| Crystal | Symmetry | Method | Result |
|---|---|---|---|
| Cs₃ZnBr₅ | I4/mcm | r²SCAN+rVV10 | Cs RMS displacement per axis at 298 K 0.173 Å; Zn RMS displacement per axis at 298 K 0.157 Å; Br RMS displacement per axis at 298 K 0.181 Å |
| Ho₂SiO₄S | Pbcm | DFT-r2SCAN | Ho RMS displacement per axis at 298 K 0.068 Å; Si RMS displacement per axis at 298 K 0.059 Å; O RMS displacement per axis at 298 K 0.075 Å; S RMS displacement per axis at 298 K 0.090 Å |
| 3R-Lu₂CCl₂ | - | r²SCAN+rVV10 | Lu RMS displacement per axis at 298 K 0.070 Å; C RMS displacement per axis at 298 K 0.076 Å; Cl RMS displacement per axis at 298 K 0.089 Å |
| Mn2Co21B6 | Fm-3m | DFT-r2SCAN | Mn RMS displacement per axis at 298 K 0.078 Å; Co RMS displacement per axis at 298 K 0.069 Å; B RMS displacement per axis at 298 K 0.079 Å |
| La₂Br₅ | P2₁/m | r²SCAN+rVV10 | La RMS displacement per axis at 298 K 0.108 Å; Br RMS displacement per axis at 298 K 0.122 Å |
| Na4Al3Ge3O12Br | P-43n | DFT-r2SCAN | Na RMS displacement per axis at 298 K 0.132 Å; Al RMS displacement per axis at 298 K 0.084 Å; Ge RMS displacement per axis at 298 K 0.082 Å; O RMS displacement per axis at 298 K 0.109 Å; Br RMS displacement per axis at 298 K 0.157 Å |
| Mn₃Si₂Te₆ | P3̄1c | r²SCAN+rVV10 | Mn RMS displacement per axis at 298 K 0.128 Å; Si RMS displacement per axis at 298 K 0.099 Å; Te RMS displacement per axis at 298 K 0.107 Å |
| Mn₂TiTe₆ | C2/m | r²SCAN+rVV10 | Mn RMS displacement per axis at 298 K 0.120 Å; Ti RMS displacement per axis at 298 K 0.149 Å; Te RMS displacement per axis at 298 K 0.124 Å |